First-principles data

Ag2AlBO4 [I-4], holes by HSE06 + spin-orbit coupling (remark: The holes are so heavy that they may hop rather than move in bands, which the calculation assumes) → thermoelectric power at 300 K and a carrier density of 1e+18 cm⁻³ 822 μV/K, thermoelectric power at 300 K and a carrier density of 1e+19 cm⁻³ 623 μV/K, thermoelectric power at 300 K and a carrier density of 1e+20 cm⁻³ 425 μV/K, thermoelectric power at 300 K and a carrier density of 1e+21 cm⁻³ 227 μV/K
ScNbPt2Sn2 [Pmn21], electrons by r²SCAN + spin-orbit coupling (remark: The undoped crystal's own electrons and holes change the coefficient by 10 μV/K or more up to 10¹⁸ per cm³ at 600 K and up to 10¹⁹ at 900 K, and the second set's often at heavier doping and lower temperature too. Those values hang on the gap, and on giving electrons and holes the same relaxation time. HSE06 gives these bands a gap of 0.88 eV) → thermoelectric power at 300 K and a carrier density of 1e+18 cm⁻³ -531 μV/K, thermoelectric power at 300 K and a carrier density of 1e+19 cm⁻³ -335 μV/K, thermoelectric power at 300 K and a carrier density of 1e+20 cm⁻³ -157 μV/K, thermoelectric power at 300 K and a carrier density of 1e+21 cm⁻³ -45 μV/K
orthorhombic dimagnesium tricarbide [Pnnm, #58], conduction-band electrons by r²SCAN + spin-orbit coupling → thermoelectric power at 300 K and a carrier density of 1e+18 cm⁻³ -490 μV/K, thermoelectric power at 300 K and a carrier density of 1e+19 cm⁻³ -294 μV/K, thermoelectric power at 300 K and a carrier density of 1e+20 cm⁻³ -121 μV/K, thermoelectric power at 300 K and a carrier density of 1e+21 cm⁻³ -30 μV/K
monoclinic Sr₃Si₂As₄ [C2/c, #15], conduction-band electrons by HSE06 + spin-orbit coupling → thermoelectric power at 300 K and a carrier density of 1e+18 cm⁻³ -434 μV/K, thermoelectric power at 300 K and a carrier density of 1e+19 cm⁻³ -242 μV/K, thermoelectric power at 300 K and a carrier density of 1e+20 cm⁻³ -99 μV/K, thermoelectric power at 300 K and a carrier density of 1e+21 cm⁻³ -34 μV/K
orthorhombic NaCuZrS₃ [Cmcm, #63], holes by r²SCAN + spin-orbit coupling (remark: The undoped crystal's own electrons and holes change the coefficient by 10 μV/K or more up to 10¹⁸ per cm³ at 600 K and up to 10¹⁹ at 900 K, and the second set's often at heavier doping and lower temperature too. Those values hang on the gap, and on giving electrons and holes the same relaxation time. r2SCAN usually makes a gap too narrow. HSE06 gives these bands a gap of 1.40 eV) → thermoelectric power at 300 K and a carrier density of 1e+18 cm⁻³ 546 μV/K, thermoelectric power at 300 K and a carrier density of 1e+19 cm⁻³ 348 μV/K, thermoelectric power at 300 K and a carrier density of 1e+20 cm⁻³ 155 μV/K, thermoelectric power at 300 K and a carrier density of 1e+21 cm⁻³ 33 μV/K
orthorhombic strontium metatantalate [Pnma, #62], holes by r²SCAN + spin-orbit coupling (remark: The holes are so heavy that they may hop rather than move in bands, which the calculation assumes) → thermoelectric power at 300 K and a carrier density of 1e+18 cm⁻³ 774 μV/K, thermoelectric power at 300 K and a carrier density of 1e+19 cm⁻³ 575 μV/K, thermoelectric power at 300 K and a carrier density of 1e+20 cm⁻³ 378 μV/K, thermoelectric power at 300 K and a carrier density of 1e+21 cm⁻³ 186 μV/K
HfZnPN [R-3m], holes by r²SCAN + spin-orbit coupling (remark: The undoped crystal's own electrons and holes change the coefficient by 10 μV/K or more up to 10¹⁹ per cm³ at 600 K and up to 10²⁰ at 900 K, and the second set's often at heavier doping and lower temperature too. Those values hang on the gap, and on giving electrons and holes the same relaxation time. r2SCAN usually makes a gap too narrow. HSE06 gives these bands a gap of 0.78 eV) → thermoelectric power at 300 K and a carrier density of 1e+18 cm⁻³ 421 μV/K, thermoelectric power at 300 K and a carrier density of 1e+19 cm⁻³ 239 μV/K, thermoelectric power at 300 K and a carrier density of 1e+20 cm⁻³ 107 μV/K, thermoelectric power at 300 K and a carrier density of 1e+21 cm⁻³ 18 μV/K
β-lithium metatitanate [C2/c, #15], conduction-band electrons by HSE06 + spin-orbit coupling → thermoelectric power at 300 K and a carrier density of 1e+18 cm⁻³ -653 μV/K, thermoelectric power at 300 K and a carrier density of 1e+19 cm⁻³ -456 μV/K, thermoelectric power at 300 K and a carrier density of 1e+20 cm⁻³ -263 μV/K, thermoelectric power at 300 K and a carrier density of 1e+21 cm⁻³ -99 μV/K
TlBiS2 [R-3m], electrons by HSE06 + spin-orbit coupling → thermoelectric power at 300 K and a carrier density of 1e+18 cm⁻³ -232 μV/K, thermoelectric power at 300 K and a carrier density of 1e+19 cm⁻³ -94 μV/K, thermoelectric power at 300 K and a carrier density of 1e+20 cm⁻³ -63 μV/K
monoclinic Zr(PO₄)F [C2/c, #15], conduction-band electrons by HSE06 + spin-orbit coupling → thermoelectric power at 300 K and a carrier density of 1e+18 cm⁻³ -653 μV/K, thermoelectric power at 300 K and a carrier density of 1e+19 cm⁻³ -455 μV/K, thermoelectric power at 300 K and a carrier density of 1e+20 cm⁻³ -262 μV/K, thermoelectric power at 300 K and a carrier density of 1e+21 cm⁻³ -96 μV/K
LiP [P21/c], holes by HSE06 + spin-orbit coupling → thermoelectric power at 300 K and a carrier density of 1e+18 cm⁻³ 533 μV/K, thermoelectric power at 300 K and a carrier density of 1e+19 cm⁻³ 336 μV/K, thermoelectric power at 300 K and a carrier density of 1e+20 cm⁻³ 154 μV/K, thermoelectric power at 300 K and a carrier density of 1e+21 cm⁻³ 49 μV/K
triclinic Na₂Cd₃(P₂O₇)₂ [P1̄, #2], conduction-band electrons by r²SCAN + spin-orbit coupling → thermoelectric power at 300 K and a carrier density of 1e+18 cm⁻³ -396 μV/K, thermoelectric power at 300 K and a carrier density of 1e+19 cm⁻³ -206 μV/K, thermoelectric power at 300 K and a carrier density of 1e+20 cm⁻³ -65 μV/K
tetragonal Sr₅Bi₂OS [P4/mmm, #123], holes by r²SCAN + spin-orbit coupling (remark: The undoped crystal's own electrons and holes change the coefficient by 10 μV/K or more up to 10¹⁸ per cm³ at 900 K, and the second set's often at heavier doping and lower temperature too. Those values hang on the gap, and on giving electrons and holes the same relaxation time. r2SCAN usually makes a gap too narrow) → thermoelectric power at 300 K and a carrier density of 1e+18 cm⁻³ 331 μV/K, thermoelectric power at 300 K and a carrier density of 1e+19 cm⁻³ 155 μV/K, thermoelectric power at 300 K and a carrier density of 1e+20 cm⁻³ 34 μV/K
tetragonal Ag₂SnF₆ [P4₂/mnm, #136], holes by HSE06 + spin-orbit coupling (remark: The holes are so heavy that they may hop rather than move in bands, which the calculation assumes) → thermoelectric power at 300 K and a carrier density of 1e+18 cm⁻³ 796 μV/K, thermoelectric power at 300 K and a carrier density of 1e+19 cm⁻³ 597 μV/K, thermoelectric power at 300 K and a carrier density of 1e+20 cm⁻³ 399 μV/K, thermoelectric power at 300 K and a carrier density of 1e+21 cm⁻³ 199 μV/K
rhombohedral magnesium sulphide [R3m, #160], conduction-band electrons by r²SCAN + spin-orbit coupling → thermoelectric power at 300 K and a carrier density of 1e+18 cm⁻³ -330 μV/K, thermoelectric power at 300 K and a carrier density of 1e+19 cm⁻³ -146 μV/K, thermoelectric power at 300 K and a carrier density of 1e+20 cm⁻³ -39 μV/K
trigonal Th₂N₂S [P3̄m1, #164], holes by r²SCAN + spin-orbit coupling → thermoelectric power at 300 K and a carrier density of 1e+18 cm⁻³ 640 μV/K, thermoelectric power at 300 K and a carrier density of 1e+19 cm⁻³ 441 μV/K, thermoelectric power at 300 K and a carrier density of 1e+20 cm⁻³ 244 μV/K, thermoelectric power at 300 K and a carrier density of 1e+21 cm⁻³ 63 μV/K
trigonal SrZrWO₆ [P3̄1c, #163], holes by r²SCAN + spin-orbit coupling → thermoelectric power at 300 K and a carrier density of 1e+18 cm⁻³ 712 μV/K, thermoelectric power at 300 K and a carrier density of 1e+19 cm⁻³ 514 μV/K, thermoelectric power at 300 K and a carrier density of 1e+20 cm⁻³ 317 μV/K, thermoelectric power at 300 K and a carrier density of 1e+21 cm⁻³ 130 μV/K
monoclinic Sr₃P₃N₇ [P2/c, #13], conduction-band electrons by HSE06 + spin-orbit coupling → thermoelectric power at 300 K and a carrier density of 1e+18 cm⁻³ -621 μV/K, thermoelectric power at 300 K and a carrier density of 1e+19 cm⁻³ -425 μV/K, thermoelectric power at 300 K and a carrier density of 1e+20 cm⁻³ -246 μV/K, thermoelectric power at 300 K and a carrier density of 1e+21 cm⁻³ -101 μV/K
stannite Cu2CdSnS4 [I-42m], electrons by r²SCAN + spin-orbit coupling (remark: The undoped crystal's own electrons and holes change the coefficient by 10 μV/K or more up to 10¹⁸ per cm³ at 600 K and up to 10¹⁹ at 900 K, and the second set's often at heavier doping and lower temperature too. Those values hang on the gap, and on giving electrons and holes the same relaxation time. r2SCAN usually makes a gap too narrow. HSE06 gives these bands a gap of 1.07 eV) → thermoelectric power at 300 K and a carrier density of 1e+18 cm⁻³ -192 μV/K, thermoelectric power at 300 K and a carrier density of 1e+19 cm⁻³ -70 μV/K, thermoelectric power at 300 K and a carrier density of 1e+20 cm⁻³ -27 μV/K
monoclinic lanthanum orthoniobate [P2/c, #13], conduction-band electrons by r²SCAN + spin-orbit coupling → thermoelectric power at 300 K and a carrier density of 1e+18 cm⁻³ -638 μV/K, thermoelectric power at 300 K and a carrier density of 1e+19 cm⁻³ -441 μV/K, thermoelectric power at 300 K and a carrier density of 1e+20 cm⁻³ -248 μV/K, thermoelectric power at 300 K and a carrier density of 1e+21 cm⁻³ -89 μV/K
orthorhombic Y₃GaO₆ [Cmc2₁, #36], holes by r²SCAN + spin-orbit coupling → thermoelectric power at 300 K and a carrier density of 1e+18 cm⁻³ 667 μV/K, thermoelectric power at 300 K and a carrier density of 1e+19 cm⁻³ 469 μV/K, thermoelectric power at 300 K and a carrier density of 1e+20 cm⁻³ 271 μV/K, thermoelectric power at 300 K and a carrier density of 1e+21 cm⁻³ 80 μV/K
monoclinic KNaTiO₃ [C2/c, #15], conduction-band electrons by r²SCAN + spin-orbit coupling (remark: The electrons are so heavy that they may hop rather than move in bands, which the calculation assumes) → thermoelectric power at 300 K and a carrier density of 1e+18 cm⁻³ -712 μV/K, thermoelectric power at 300 K and a carrier density of 1e+19 cm⁻³ -514 μV/K, thermoelectric power at 300 K and a carrier density of 1e+20 cm⁻³ -318 μV/K, thermoelectric power at 300 K and a carrier density of 1e+21 cm⁻³ -137 μV/K
orthorhombic Au₂O(SeO₃)₂ [Pba2, #32], conduction-band electrons by HSE06 + spin-orbit coupling → thermoelectric power at 300 K and a carrier density of 1e+18 cm⁻³ -503 μV/K, thermoelectric power at 300 K and a carrier density of 1e+19 cm⁻³ -307 μV/K, thermoelectric power at 300 K and a carrier density of 1e+20 cm⁻³ -132 μV/K, thermoelectric power at 300 K and a carrier density of 1e+21 cm⁻³ -41 μV/K
rhombohedral cesium beryllium borate fluoride [R32, #155], conduction-band electrons by HSE06 + spin-orbit coupling → thermoelectric power at 300 K and a carrier density of 1e+18 cm⁻³ -406 μV/K, thermoelectric power at 300 K and a carrier density of 1e+19 cm⁻³ -216 μV/K, thermoelectric power at 300 K and a carrier density of 1e+20 cm⁻³ -69 μV/K
tetragonal Cu₂HgO₄ [I4₁/a, #88], conduction-band electrons by HSE06 + spin-orbit coupling → thermoelectric power at 300 K and a carrier density of 1e+18 cm⁻³ -592 μV/K, thermoelectric power at 300 K and a carrier density of 1e+19 cm⁻³ -394 μV/K, thermoelectric power at 300 K and a carrier density of 1e+20 cm⁻³ -198 μV/K, thermoelectric power at 300 K and a carrier density of 1e+21 cm⁻³ -48 μV/K
orthorhombic Tl₂SnO₃ [Pnma, #62], conduction-band electrons by r²SCAN + spin-orbit coupling → thermoelectric power at 300 K and a carrier density of 1e+18 cm⁻³ -358 μV/K, thermoelectric power at 300 K and a carrier density of 1e+19 cm⁻³ -176 μV/K, thermoelectric power at 300 K and a carrier density of 1e+20 cm⁻³ -107 μV/K, thermoelectric power at 300 K and a carrier density of 1e+21 cm⁻³ -40 μV/K
orthorhombic SrSnOTe [Pnma, #62], conduction-band electrons by r²SCAN + spin-orbit coupling → thermoelectric power at 300 K and a carrier density of 1e+18 cm⁻³ -565 μV/K, thermoelectric power at 300 K and a carrier density of 1e+19 cm⁻³ -368 μV/K, thermoelectric power at 300 K and a carrier density of 1e+20 cm⁻³ -182 μV/K, thermoelectric power at 300 K and a carrier density of 1e+21 cm⁻³ -62 μV/K
TiP-type HfAs [P6₃/mmc, #194], holes by HSE06 + spin-orbit coupling → thermoelectric power at 300 K and a carrier density of 1e+18 cm⁻³ -21 μV/K, thermoelectric power at 300 K and a carrier density of 1e+19 cm⁻³ -21 μV/K, thermoelectric power at 300 K and a carrier density of 1e+20 cm⁻³ -21 μV/K, thermoelectric power at 300 K and a carrier density of 1e+21 cm⁻³ 3 μV/K
double perovskite Ca₂InNbO₆, conduction-band electrons by HSE06 + spin-orbit coupling → thermoelectric power at 300 K and a carrier density of 1e+18 cm⁻³ -501 μV/K, thermoelectric power at 300 K and a carrier density of 1e+19 cm⁻³ -308 μV/K, thermoelectric power at 300 K and a carrier density of 1e+20 cm⁻³ -152 μV/K, thermoelectric power at 300 K and a carrier density of 1e+21 cm⁻³ -63 μV/K
orthorhombic CaSnSeS [Pmm2, #25], conduction-band electrons by r²SCAN + spin-orbit coupling (remark: The undoped crystal's own electrons and holes change the coefficient by 10 μV/K or more up to 10¹⁸ per cm³ at 300 K, up to 10¹⁹ at 600 K and up to 10¹⁹ at 900 K, and the second set's often at heavier doping and lower temperature too. Those values, of which some even have their sign reversed, hang on the gap, and on giving electrons and holes the same relaxation time. r2SCAN usually makes a gap too narrow. HSE06 gives these bands a gap of 0.13 eV) → thermoelectric power at 300 K and a carrier density of 1e+18 cm⁻³ -84 μV/K, thermoelectric power at 300 K and a carrier density of 1e+19 cm⁻³ -94 μV/K, thermoelectric power at 300 K and a carrier density of 1e+20 cm⁻³ -55 μV/K
SbTeSe [C2/m], electrons by r²SCAN + spin-orbit coupling (remark: The undoped crystal's own electrons and holes change the coefficient by 10 μV/K or more up to 10¹⁹ per cm³ at 300 K, up to 10²⁰ at 600 K and up to 10²⁰ at 900 K, and the second set's often at heavier doping and lower temperature too. Those values, of which some even have their sign reversed, hang on the overlap, and on giving electrons and holes the same relaxation time. r2SCAN can close a real gap. HSE06 gives these bands a gap of 0.21 eV) → thermoelectric power at 300 K and a carrier density of 1e+18 cm⁻³ -10 μV/K, thermoelectric power at 300 K and a carrier density of 1e+19 cm⁻³ -66 μV/K, thermoelectric power at 300 K and a carrier density of 1e+20 cm⁻³ -55 μV/K, thermoelectric power at 300 K and a carrier density of 1e+21 cm⁻³ -35 μV/K
orthorhombic BaLaCuS₃ [Pnma, #62], conduction-band electrons by r²SCAN + spin-orbit coupling → thermoelectric power at 300 K and a carrier density of 1e+18 cm⁻³ -496 μV/K, thermoelectric power at 300 K and a carrier density of 1e+19 cm⁻³ -299 μV/K, thermoelectric power at 300 K and a carrier density of 1e+20 cm⁻³ -120 μV/K, thermoelectric power at 300 K and a carrier density of 1e+21 cm⁻³ -22 μV/K